First-principles data

* LaSn2Bi2 (#63): r²SCAN+rVV10 L* (CIELAB colour) 87, a* (CIELAB colour) 2, b* value 2, CIELAB chroma C* 3
* tetradymite (Bi14Te13S8) (#148): r²SCAN+rVV10 6s orbital population per Bi atom (occupied states) 2.0, mean energy of the filled bismuth 6s states measured from the valence band edge -10.58 eV, 6p orbital population per Bi atom (occupied states) 2.5, 5s orbital population per Te atom (occupied states) 1.9, mean energy of the filled tellurium 5s states measured from the valence band edge -10.63 eV, 5p orbital population per Te atom (occupied states) 4.3
* GaGeO3 (#9): r²SCAN shear modulus G 43 GPa, modulus of elasticity in tension 108 GPa
* baddeleyite-type TiO2, F replacing O (FO), site 4e at 0.44 0.18 0.65: HSE06 (remark: further charges may be stable) E(0/+) - E_VBM 3.26 eV, E_CBM - E(0/+) 0.58 eV
* NbNiTe5 (#63), free carriers (electrons): r²SCAN+SOC (remark: The undoped crystal's own electrons and holes change the coefficient by 10 μV/K or more up to 10²⁰ per cm³ at 300 K, up to 10²¹ at 600 K and up to 10²¹ at 900 K, and the second set's often at heavier doping and lower temperature too. Those values hang on the overlap, and on giving electrons and holes the same relaxation time. r2SCAN can close a real gap. HSE06 gives these bands no gap) absolute Seebeck coefficient S(T = 900 K) at doping level N = 1e+18 cm⁻³ -2 μV/K, absolute Seebeck coefficient S(T = 900 K) at doping level N = 1e+19 cm⁻³ -2 μV/K, absolute Seebeck coefficient S(T = 900 K) at doping level N = 1e+20 cm⁻³ -2 μV/K, absolute Seebeck coefficient S(T = 900 K) at doping level N = 1e+21 cm⁻³ -5 μV/K
* MnZrI6 (#163): r²SCAN+SOC orbital moment of Zr for c-axis magnetisation -0.004 μ_B, Zr orbital magnetic moment (spin quantization axis along [1 −1 0]) -0.003 μ_B
* 2H-ZnS, In replacing Zn (InZn): r²SCAN with HSE06 band edges number of unpaired electrons in the +1 charge state 0.00, number of unpaired electrons in the 0 charge state 1, number of unpaired electrons in the -1 charge state 0.00
* PbSi3CGe3 (#160): GGA-PBEsol frequency of the lowest Γ-point optical mode (negative values denote imaginary frequencies) 48.51 cm⁻¹
* SrHfP2 (R3m): r²SCAN reflectivity (450 nm) 27 %, reflectivity (550 nm) 38 %, reflectivity (633 nm) 45 %, reflectivity (650 nm) 46 %
* NP-LaPtSn: r²SCAN (remark: without LO-TO splitting) top zone-centre optical mode 174 cm⁻¹
* NbV3O10 (#115): r²SCAN+rVV10 average Bader volume per Nb atom 11.1 Å3, average Bader volume per V atom 6.9 Å3, average Bader volume per O atom 14.8 Å3
* C10H10N2O3 (#4): r²SCAN+rVV10 electron effective mass me* at 6° from the (001) normal 3.3 m0, electron effective mass at 6° from the a axis 5.5 m0, effective mass of electrons along the crystallographic b axis 10 m0